CdNi(TeO3)2 (space group No. 1); r2SCAN+U; formation energy per atom -1.2 eV atom⁻¹
InGa2V3C3Ge3, sheet; DFT (r2SCAN); mean nearest-neighbour (NN) spacing 2.259 Å; thickness between the outermost atoms 5.001 Å; a-axis lattice constant 5.032 Å; average distance from In to its 9 nearest neighbors 2.937 Å; average distance from Ga to its 9 nearest neighbors 2.852 Å
amorphous Si2N2O, Si on O's site; hybrid DFT (HSE06) (remark: this method missed its lab check in oxides; a learned potential made the glass); site-to-site standard deviation of the vertical transition level (+2 → +1) relative to the valence band maximum 0.72 eV; site-to-site standard deviation of the vertical transition level (+1 → +2) relative to the valence band maximum 0.66 eV; site-to-site standard deviation of the vertical transition level (+1 → 0) relative to the valence band maximum 0.64 eV; site-to-site standard deviation of the vertical transition level (0 → +1) relative to the valence band maximum 0.77 eV; site-to-site standard deviation of the vertical transition level (-1 → 0) relative to the valence band maximum 0.47 eV; site-to-site standard deviation of the vertical transition level (-1 → -2) relative to the valence band maximum 0.47 eV
BaP4Te2 (space group Pnma), Te vacancy, site 4c at 0.44 0.25 0.44, in the growth that favours it most; r2SCAN+rVV10 with HSE06 band edges; formation energy at the VBM for charge state +1 0.52 eV; formation energy at the VBM for charge state 0 0.71 eV; formation energy at the VBM for charge state -1 2.17 eV; formation energy at the VBM for charge state -2 3.41 eV; formation energy at the VBM for charge state -3 5.57 eV; formation energy at the VBM for charge state -4 7.05 eV
WC-type MoN (space group P-6m2); DFT (PBEsol); minimum optical phonon frequency ω_min at the Γ point (imaginary modes negative) 507.2 cm-1
dipotassium rhodizonate (KC3O3); DFT (r2SCAN); mh* (∥ c) 5.6 m0; a-axis hole effective mass 5.9 m0; hole effective mass along the b axis 6.3 m0
TlTaS3 (space group Pnma), Ti on Ta's site, in the growth that favours it most; r2SCAN with HSE06 band edges; formation energy at the VBM for charge state +1 0.00 eV; formation energy at the VBM for charge state -1 0.88 eV
Ca2SnGeN4 (space group No. 31); DFT (r2SCAN); a-axis hole effective mass 1.7 m0; hole effective mass along the b axis 6.4 m0; mh* (∥ c) 8.9 m0
La2Cu2O2TeS (space group No. 99), v_O defect; r2SCAN with HSE06 band edges (remark: further charges may be stable); zero-phonon transition energy for hole capture by the q = 0 defect 1.60 eV; relaxation energy E_rel (hole capture, initial charge 0) 0.25 eV; average phonon energy for hole capture in charge state 0 39 meV; lower bound on the HR factor for hole capture at charge 0 6.5; classical nonradiative hole-trapping barrier (defect charge 0 before capture) 1.78 eV; PL peak position for radiative hole capture by the 0 charge state 1.35 eV
ordered In0.5Ga0.5O (space group No. 166), negative charge carriers (e⁻); HSE06 + spin-orbit coupling; highest power factor normalised by the relaxation time at 300 K with a Seebeck coefficient of magnitude no less than 100 microvolts per K 12 ×10¹⁰ W/(m K² s); highest power factor normalised by the relaxation time at 600 K with a Seebeck coefficient of magnitude no less than 100 microvolts per K 50 ×10¹⁰ W/(m K² s)
TaNbRh2Sn2 (space group No. 6); DFT (r2SCAN); elastic stiffness C44 77.5 GPa; elastic stiffness C55 77.4 GPa; elastic stiffness C66 67.7 GPa; elastic stiffness C15 0.0 GPa; elastic stiffness C25 0.0 GPa; elastic stiffness C35 0.0 GPa
La2PdGa3Al4 (space group No. 115); DFT (r2SCAN); gallium 4s occupation number per atom 1.0; occupied Ga 4s band centre relative to EF -7.20 eV; gallium 4p occupation number per atom 2.3; occupied Ga 4p band centre relative to EF -3.23 eV; aluminum 3p occupation number per atom 2.0; occupied Al 3p band centre relative to EF -3.50 eV
Ca(XeF2)4(AsF6)2 (space group P21); r2SCAN+rVV10; nearest-neighbour As–F distance 1.72 Å; nearest-neighbour Xe–F distance 1.98 Å; nearest-neighbour Ca–F distance 2.28 Å
RbMg4Sb3 (space group No. 123); DFT (PBEsol); C13 10.01 GPa; C33 33.48 GPa; C44 6.41 GPa; Poisson's ratio from the Hill-averaged bulk and shear moduli 0.271; vL (polycrystal) 3.258 km s⁻¹; aggregate shear-wave velocity VS 1.825 km s⁻¹
PdAuAl2 (space group No. 123); DFT (r2SCAN); mean Pd Bader volume 22.0 Å³; mean Au Bader volume 24.5 Å³; mean Al Bader volume 6.9 Å³
4H-carborundum (space group No. 186), (Mg_Si–Ti_Si) defect complex; DFT (r2SCAN); charge-state transition level (+/0) referenced to the VBM -0.13 eV; charge-state transition level (0/-) referenced to the VBM 0.37 eV; charge-state transition level (-/2-) referenced to the VBM 0.82 eV